DFT results

Ca<sub>3</sub>Mg<sub>7</sub>Ga<sub>4</sub> (C2/m, monoclinic) / r²SCAN / interband ε2 (3 eV) 10 / interband ε2 (5 eV) 3.4
Cr<sub>5</sub>NiSe<sub>8</sub> (P2/m, monoclinic) / GGA-PBEsol (remark: doubtful) / magnetic moment 0.99 μB per atom
NiAl(110)/NbC(110) / r2SCAN+rVV10 / work of separation 3.44 J/m² / work of adhesion (at most twice the metal's surface energy) 3.44 J/m² / spacing 2.06 Å
YbHBr (P4/nmm, tetragonal) / RS-DDH (remark: 4f levels left out) / calculated band gap 5.94 eV